half-Heusler BiNiY [#216], p-type conduction by HSE06 + SOC => absolute Seebeck coefficient S(T = 300 K) at doping level N = 1e+18 cm⁻³ 190 μV K⁻¹, absolute Seebeck coefficient S(T = 300 K) at doping level N = 1e+19 cm⁻³ 203 μV K⁻¹, absolute Seebeck coefficient S(T = 300 K) at doping level N = 1e+20 cm⁻³ 68 μV K⁻¹
SrBaO₂ [#123], n-type conduction by r²SCAN + SOC => absolute Seebeck coefficient S(T = 300 K) at doping level N = 1e+18 cm⁻³ -511 μV K⁻¹, absolute Seebeck coefficient S(T = 300 K) at doping level N = 1e+19 cm⁻³ -316 μV K⁻¹, absolute Seebeck coefficient S(T = 300 K) at doping level N = 1e+20 cm⁻³ -140 μV K⁻¹, absolute Seebeck coefficient S(T = 300 K) at doping level N = 1e+21 cm⁻³ -36 μV K⁻¹
CaO₂ [#15], n-type conduction by HSE06 + SOC => absolute Seebeck coefficient S(T = 300 K) at doping level N = 1e+18 cm⁻³ -756 μV K⁻¹, absolute Seebeck coefficient S(T = 300 K) at doping level N = 1e+19 cm⁻³ -557 μV K⁻¹, absolute Seebeck coefficient S(T = 300 K) at doping level N = 1e+20 cm⁻³ -360 μV K⁻¹, absolute Seebeck coefficient S(T = 300 K) at doping level N = 1e+21 cm⁻³ -170 μV K⁻¹
ZrMgN₂ [#62], n-type conduction by r²SCAN + SOC => absolute Seebeck coefficient S(T = 300 K) at doping level N = 1e+18 cm⁻³ -504 μV K⁻¹, absolute Seebeck coefficient S(T = 300 K) at doping level N = 1e+19 cm⁻³ -308 μV K⁻¹, absolute Seebeck coefficient S(T = 300 K) at doping level N = 1e+20 cm⁻³ -128 μV K⁻¹, absolute Seebeck coefficient S(T = 300 K) at doping level N = 1e+21 cm⁻³ -32 μV K⁻¹
Sr2ScAlS5 [Cmc21], electrons by r²SCAN + SOC => absolute Seebeck coefficient S(T = 300 K) at doping level N = 1e+18 cm⁻³ -471 μV K⁻¹, absolute Seebeck coefficient S(T = 300 K) at doping level N = 1e+19 cm⁻³ -278 μV K⁻¹, absolute Seebeck coefficient S(T = 300 K) at doping level N = 1e+20 cm⁻³ -116 μV K⁻¹
ZnCa₂Sb₂ [#36], n-type conduction by HSE06 + SOC => absolute Seebeck coefficient S(T = 300 K) at doping level N = 1e+18 cm⁻³ -380 μV K⁻¹, absolute Seebeck coefficient S(T = 300 K) at doping level N = 1e+19 cm⁻³ -192 μV K⁻¹, absolute Seebeck coefficient S(T = 300 K) at doping level N = 1e+20 cm⁻³ -57 μV K⁻¹
SnF₄ [#139], n-type conduction by HSE06 + SOC => absolute Seebeck coefficient S(T = 300 K) at doping level N = 1e+18 cm⁻³ -420 μV K⁻¹, absolute Seebeck coefficient S(T = 300 K) at doping level N = 1e+19 cm⁻³ -228 μV K⁻¹, absolute Seebeck coefficient S(T = 300 K) at doping level N = 1e+20 cm⁻³ -76 μV K⁻¹
AgO [#14], n-type conduction by r²SCAN + SOC (remark: The undoped crystal's own electrons and holes change the coefficient by 10 μV/K or more up to 10¹⁹ per cm³ at 300 K, up to 10²⁰ at 600 K and up to 10²¹ at 900 K, and the second set's often at heavier doping and lower temperature too. Those values hang on the gap, and on giving electrons and holes the same relaxation time. r2SCAN usually makes a gap too narrow. HSE06 gives these bands a gap of 0.84 eV) => absolute Seebeck coefficient S(T = 300 K) at doping level N = 1e+18 cm⁻³ -200 μV K⁻¹, absolute Seebeck coefficient S(T = 300 K) at doping level N = 1e+19 cm⁻³ -328 μV K⁻¹, absolute Seebeck coefficient S(T = 300 K) at doping level N = 1e+20 cm⁻³ -210 μV K⁻¹, absolute Seebeck coefficient S(T = 300 K) at doping level N = 1e+21 cm⁻³ -70 μV K⁻¹
anhydrite (CaSO₄) [#63], n-type conduction by HSE06 + SOC => absolute Seebeck coefficient S(T = 300 K) at doping level N = 1e+18 cm⁻³ -407 μV K⁻¹, absolute Seebeck coefficient S(T = 300 K) at doping level N = 1e+19 cm⁻³ -216 μV K⁻¹, absolute Seebeck coefficient S(T = 300 K) at doping level N = 1e+20 cm⁻³ -69 μV K⁻¹
Hg₅TlCl₁₁ [#12], p-type conduction by HSE06 + SOC => absolute Seebeck coefficient S(T = 300 K) at doping level N = 1e+18 cm⁻³ 639 μV K⁻¹
ZnMg₃Se₄ [#215], p-type conduction by HSE06 + SOC => absolute Seebeck coefficient S(T = 300 K) at doping level N = 1e+18 cm⁻³ 569 μV K⁻¹, absolute Seebeck coefficient S(T = 300 K) at doping level N = 1e+19 cm⁻³ 372 μV K⁻¹, absolute Seebeck coefficient S(T = 300 K) at doping level N = 1e+20 cm⁻³ 187 μV K⁻¹, absolute Seebeck coefficient S(T = 300 K) at doping level N = 1e+21 cm⁻³ 64 μV K⁻¹
BiCa₂Sr₂SbO [#107], n-type conduction by HSE06 + SOC => absolute Seebeck coefficient S(T = 300 K) at doping level N = 1e+18 cm⁻³ -326 μV K⁻¹, absolute Seebeck coefficient S(T = 300 K) at doping level N = 1e+19 cm⁻³ -147 μV K⁻¹, absolute Seebeck coefficient S(T = 300 K) at doping level N = 1e+20 cm⁻³ -42 μV K⁻¹
LiCsBr₂ [#129], p-type conduction by HSE06 + SOC => absolute Seebeck coefficient S(T = 300 K) at doping level N = 1e+18 cm⁻³ 640 μV K⁻¹, absolute Seebeck coefficient S(T = 300 K) at doping level N = 1e+19 cm⁻³ 442 μV K⁻¹, absolute Seebeck coefficient S(T = 300 K) at doping level N = 1e+20 cm⁻³ 244 μV K⁻¹, absolute Seebeck coefficient S(T = 300 K) at doping level N = 1e+21 cm⁻³ 72 μV K⁻¹
VAg₃S₄ [#31], p-type conduction by r²SCAN + SOC (remark: The undoped crystal's own electrons and holes change the coefficient by 10 μV/K or more up to 10¹⁸ per cm³ at 600 K and up to 10¹⁹ at 900 K, and the second set's often at heavier doping and lower temperature too. Those values hang on the gap, and on giving electrons and holes the same relaxation time. r2SCAN usually makes a gap too narrow. HSE06 gives these bands a gap of 1.38 eV) => absolute Seebeck coefficient S(T = 300 K) at doping level N = 1e+18 cm⁻³ 497 μV K⁻¹, absolute Seebeck coefficient S(T = 300 K) at doping level N = 1e+19 cm⁻³ 304 μV K⁻¹, absolute Seebeck coefficient S(T = 300 K) at doping level N = 1e+20 cm⁻³ 143 μV K⁻¹, absolute Seebeck coefficient S(T = 300 K) at doping level N = 1e+21 cm⁻³ 31 μV K⁻¹
Bi2OSe2 [P4/nmm], electrons by HSE06 + SOC => absolute Seebeck coefficient S(T = 300 K) at doping level N = 1e+18 cm⁻³ -445 μV K⁻¹, absolute Seebeck coefficient S(T = 300 K) at doping level N = 1e+19 cm⁻³ -246 μV K⁻¹, absolute Seebeck coefficient S(T = 300 K) at doping level N = 1e+20 cm⁻³ -68 μV K⁻¹, absolute Seebeck coefficient S(T = 300 K) at doping level N = 1e+21 cm⁻³ -23 μV K⁻¹
C12H6Li2O4 [P21/c], holes by HSE06 + SOC => absolute Seebeck coefficient S(T = 300 K) at doping level N = 1e+18 cm⁻³ 705 μV K⁻¹, absolute Seebeck coefficient S(T = 300 K) at doping level N = 1e+19 cm⁻³ 507 μV K⁻¹, absolute Seebeck coefficient S(T = 300 K) at doping level N = 1e+20 cm⁻³ 308 μV K⁻¹, absolute Seebeck coefficient S(T = 300 K) at doping level N = 1e+21 cm⁻³ 110 μV K⁻¹